Simulation summary

## EuZrS₃ in Pnma
r2SCAN meta-GGA results
largest on-site spin moment (sphere-integrated): 6.72 μB
energy difference E_non-AM − EAM between the most stable non-altermagnetic and altermagnetic orders: -3.6 meV per magnetic atom

## Ag₃AuSn₆ in P2₁/c
r2SCAN meta-GGA results
PDOS(EF) of silver 4d orbitals per eV per atom of Ag: 0.063
PDOS(EF) of gold 5d orbitals per eV per atom of Au: 0.094
PDOS(EF) of tin 5s orbitals per eV per atom of Sn: 0.084
PDOS(EF) of tin 5p orbitals per eV per atom of Sn: 0.50

## Ca₃ReN₃ in P6₃/m
r2SCAN meta-GGA results
formation energy from the elements: -0.93 eV atom⁻¹

## H-LaBO₃ in P2₁/m, germanium dopant on a boron site (Ge_B)
HSE06 hybrid DFT results
ε(+1/-1) − Ev: 2.87 eV
Ec − ε(+1/-1): 3.38 eV

## (YₓSc₁₋ₓ)₂O₃ (x = 0.375) in Ia3̄, substitutionally disordered alloy
HSE06 hybrid DFT results
computed band gap including spin-orbit coupling: 5.78 eV
computed direct gap Eg^dir: 5.81 eV

## Cs₂KNiBr₆ in P3̄m1
r2SCAN+U+rVV10 results
average QTAIM atomic volume of Cs: 37.3 Å^3
average QTAIM atomic volume of K: 21.5 Å^3
average QTAIM atomic volume of Ni: 11.0 Å^3
average QTAIM atomic volume of Br: 37.0 Å^3

## ordered InSb₀.₂₅P₀.₇₅ in Amm2, (100) surface plane
r2SCAN+rVV10 results
surface energy: 0.68 J/m²

## BiCo2BP2O10 in P21/m, at 300 K
r2SCAN+U results
cubic force at classical thermal amplitudes (% of harmonic): 13
four-phonon percentage of the total scattering rate of heat-carrying phonons: 6
percentage contribution of tunneling to thermal conductivity: 11

## AgMnV₂O₇ in C2
r2SCAN+SOC results
μ_orb of Ag (spins ∥ [1 0 1̄]): 0.005 μB
μ_orb of Mn (spins ∥ [1 0 1̄]): -0.027 μB
μ_orb of V (spins ∥ [1 0 1̄]): -0.003 μB

## Hg₃AsS₄Cl in P6₃mc
r2SCAN meta-GGA results
maximum longitudinal piezoelectric coefficient e33*: 0.26 C/m2
piezoelectric coefficient d33 maximized over crystal orientation: 12.7 pC/N
maximum piezoelectric strain constant in shear: 9.6 pC/N
hydrostatic charge coefficient dh (absolute value): 11.1 pC/N
max. longitudinal piezo voltage constant g: 153 mV m/N
(k_t²)_max: 3.7 %

## Sr3GeO in Pnma, B on Ge's site, in the growth that favours it most
r2SCAN+rVV10 with HSE06 band edges results
formation energy E_f of the defect with charge +1 for a Fermi level at the top of the valence band: 2.46 eV
formation energy E_f of the defect with charge 0 for a Fermi level at the top of the valence band: 2.44 eV
formation energy E_f of the defect with charge -1 for a Fermi level at the top of the valence band: 2.77 eV

## TiSiC₂ in R3m, ε_[0001] = +1%, uniaxial
HSE06 hybrid DFT results
computed minimum direct band gap: 2.158 eV

## Y₄As₃Te in Pmmm
r2SCAN+rVV10 results
N(EF) including spin-orbit coupling: 0.23 per eV per atom

## CaAgBi₂ in P4/nmm
r2SCAN+rVV10 results
interband imaginary permittivity ε″ at 0.5 eV: 129
interband imaginary permittivity ε″ at 0.75 eV: 63
interband imaginary permittivity ε″ at 1 eV: 35
interband imaginary permittivity ε″ at 1.25 eV: 17
interband imaginary permittivity ε″ at 1.5 eV: 9.5
interband imaginary permittivity ε″ at 2 eV: 5.3

## SnBi4S7 in P-3m1
r2SCAN+rVV10 results
frequency of the lowest Γ-point optical mode (negative values denote imaginary frequencies): 16.15 cm⁻¹

## Ta₃W₁₃ in Amm2, 5 GPa
r2SCAN meta-GGA results
average DOS within approximately ±0.4 eV of the Fermi level: 0.361 states/eV per atom